Calculated properties

Q: What does PBEsol+DMFT give for HfVSb (I4/mmm) (+1% biaxial strain in the (110) plane) (remark: doubtful: differences from other cells or methods may come from unequal k-meshes, smearings or other settings)?
A: The Sommerfeld coefficient γ is 4.218 mJ/(mol K²).